| formula | symmetry | system | experiment | theory | remark | theoretical electronic band gap [eV] |
|---|---|---|---|---|---|---|
| FeLiS2 | I-42d, tetragonal | - | - | r2SCAN+rVV10 | - | 1.28 |
| B1 barium monosulfide | - | (111) plane strained biaxially by -0.75% | unstrained BaS (rock salt, Fm-3m): band gap 3.8 eV (indirect) | DFT-r2SCAN | - | 2.55 |
| NbCu2NaS4 | P-42m, tetragonal | - | - | DFT-HSE06 | - | 2.71 |
| Er8Li2H8S9 | R3m, rhombohedral | - | - | DFT-r2SCAN | 4f levels left out | 2.11 |
| ε-dititanium nitride | - | +3.6% (001) biaxial strain, out-of-plane dimension fixed | - | DFT-PBEsol | - | 0.00 |
| B3N2P | I-4m2, tetragonal | using the B3N2As cell parameters | - | DFT (LDA) | - | 1.42 |
| KICl2 | R-3m | - | - | DFT-PBEsol | - | 2.10 |
| SnGe2O6 | C2/m, monoclinic | - | - | DFT-HSE06 | - | 3.71 |
| ordered Ga0.5Sc0.5N | R3m, rhombohedral | - | - | DFT-r2SCAN | - | 2.60 |
| LiBiS2 | I41/amd | - | - | DFT-HSE06 | - | 1.10 |
| Cs2LiDyCl6 | Fm-3m | - | - | r2SCAN+rVV10 | 4f levels left out | 5.56 |
| Tl2AgAsS4 | Fddd | - | - | DFT-HSE06 | - | 2.15 |
| ZnZrF6 | Fm-3m | - | - | DFT-HSE06 | - | 8.69 |
| ScLiC2 | Immm, orthorhombic | - | - | DFT-r2SCAN | - | 0.00 |
| BaGeN2 | Cmce, orthorhombic | - | - | DFT-r2SCAN | - | 2.70 |
| Cs2PdH4 | I4/mmm | - | - | DFT-HSE06 | - | 3.66 |